Computed values

ZnAuNd2Si2 (space group No. 187) was studied in HSE06 hybrid DFT (remark: doubtful: the run may have ended in a false, metastable or unconverged electronic or spin state), where its volume of the conventional unit cell equals 138.5 Å³, its number of formula units Z equals 1 and its volume per atom equals 23.09 Å³. Within r2SCAN meta-GGA, Ru5Hf2N7 (space group No. 12) is found to have a unit cell volume of 286.2 Å³ and a number of formula units Z of 2. Within r2SCAN meta-GGA, MnLiSi (space group No. 129) is found to have a conventional cell volume (Z = 2) of 93.24 Å³. Within r2SCAN meta-GGA, DySr2SbO6 (space group No. 14) is found to have a unit cell volume of 281.2 Å³ and a number of formula units Z of 2.